cubic Cs₂LiRuC₆N₆ [Fm3̄m] by GGA-PBEsol -> cell volume 1214 Å³, number of formula units Z 4
tetragonal BaPd(OH)₄ [I4cm] by r2SCAN+rVV10 -> cell volume (40 atoms) 460.4 Å³
rhombohedral Ca₂Ag₁₂Ga₅ intermetallic [R3̄m] by r²SCAN -> cell volume (hexagonal axes, Z = 3) 1074 Å³
orthorhombic PrPt intermetallic [Pnma] by r2SCANh -> cell volume 196.7 Å³, number of formula units Z 4, volume per atom 24.59 Å³
BaCeF6 [R-3] by r²SCAN -> cell volume (hexagonal axes) 366.5 Å³, number of formula units Z 3, volume per atom 15.27 Å³
orthorhombic BaSrCaAs₂ (barium strontium calcium arsenide) [Cmc2₁] by GGA-PBEsol -> cell volume (Z = 4) 651.2 Å³
cubic Fe₇Si (iron silicide) [Fm3̄m] by r²SCAN -> cell volume 379.2 Å³, number of atoms in the cell 32
hexagonal InGaSe₃ (indium gallium selenide) [P6₃/mmc] by vdW-DF3-opt2 -> cell volume (10 atoms) 249.8 Å³, volume per atom 24.98 Å³
Cu3In2 [P-3m1] by GGA-PBEsol -> cell volume (5 atoms) 81.77 Å³
tetragonal Rb₃ReO₅ (rubidium rhenium oxide) [P4̄2₁m] by r2SCAN0 -> cell volume (18 atoms) 341.3 Å³
monoclinic ZnCdHg₄S₂Se₄ [Cm] by PET-OMat-S (machine-learned potential) -> cell volume 672.3 Å³, number of atoms in the cell 24, volume per atom 28.01 Å³
HfNb3Si4 [Pm] by PET-MAD-S 1.6 (machine-learned potential) -> cell volume 125.0 Å³, number of atoms in the cell 8
cubic Ti₄Ir₇Si₆ (titanium iridium silicide) [Im3̄m] by r²SCAN -> cell volume 489.6 Å³, number of atoms in the cell 34, volume per atom 14.40 Å³
hexagonal PdAg₃ intermetallic [P6₃/mmc] by GGA-PBEsol -> cell volume (8 atoms) 128.4 Å³, volume per atom 16.05 Å³
La3RhAg [Pnma] by r²SCAN -> cell volume 583.8 Å³, number of formula units Z 4
monoclinic BaHgGe₂O₆ [P2₁/c] by r²SCAN -> cell volume (40 atoms) 630.8 Å³
tetragonal Li₄Ba intermetallic [I4/mmm] by GGA-PBE -> cell volume 307.0 Å³, number of formula units Z 2
rhombohedral perovskite cesium germanium bromide by RPBE (remark: it relaxed far from the starting structure) -> cell volume (hexagonal axes) 753.3 Å³, number of atoms in the cell 15
trigonal NaIrS₂ (sodium iridium sulfide) [P3̄m1] by WC -> cell volume 71.55 Å³, number of formula units Z 1
Pb2AlNbO6 [Fm-3m] by SevenNet-l3i5 (machine-learned potential) -> cell volume (Z = 4) 500.7 Å³
hexagonal Ta₂Nb₂CrWN₆ [P6̄] by GGA-PBE (remark: doubtful) -> cell volume (12 atoms) 132.4 Å³
InTe [P63/mmc] by LDA -> cell volume (Z = 4) 276.0 Å³
rhombohedral LaBiScAlO₆ [R3] by MACE-MPA-0+D3(BJ) (machine-learned potential) -> cell volume (hexagonal axes) 366.9 Å³, number of atoms in the cell 30
monoclinic Rb₂Pb₃O₇ (rubidium lead oxide) [C2/m] by r2SCAN+rVV10 -> cell volume (Z = 2) 379.9 Å³